Simulation summary

Formula  Symmetry  Theory  Result
rhombohedral YTiN2  R-3m, No. 166  DFT (r2SCAN)  mean Bader basin volume (Y) 12.3 Å³; mean Bader basin volume (Ti) 8.3 Å³; mean Bader basin volume (N) 13.2 Å³
monoclinic CuIn2Se3I  Cm, No. 8  r2SCAN+rVV10  mean Bader basin volume (Cu) 15.9 Å³; mean Bader basin volume (In) 21.2 Å³; mean Bader basin volume (Se) 32.4 Å³; mean Bader basin volume (I) 42.5 Å³
tetragonal La4Zn3Ge  P4/mmm, No. 123  DFT (r2SCAN)  mean Bader basin volume (La) 25.2 Å³; mean Bader basin volume (Zn) 27.8 Å³; mean Bader basin volume (Ge) 28.7 Å³
monoclinic NaFe2Br6  C2, No. 5  r2SCAN+U+rVV10  mean Bader basin volume (Na) 9.4 Å³; mean Bader basin volume (Fe) 13.7 Å³; mean Bader basin volume (Br) 39.4 Å³